First-principles data

[r²SCAN] Ca2FeGaO5 (space group Ima2): unit-cell volume = 441.7 Å³, number of atoms in the cell = 36, volume per atom = 12.27 Å³